Calculated properties

Au<sub>2</sub>Ba<sub>8</sub>PtZn (space group P2/m) / r2SCAN / volume of the conventional unit cell 586.7 Å³ / number of formula units Z 1
F<sub>6</sub>PbPd (space group R-3m) / r2SCAN / unit-cell volume (hexagonal axes) 320.1 Å³ / number of atoms in the cell 24
Ir<sub>2</sub>P<sub>2</sub>Sr (space group P3<sub>2</sub>21) / PBE / unit-cell volume (15 atoms) 283.5 Å³
Ti2ZrVGe2 (space group P-4m2) / r2SCAN / volume of the conventional unit cell 100.7 Å³ / number of formula units Z 1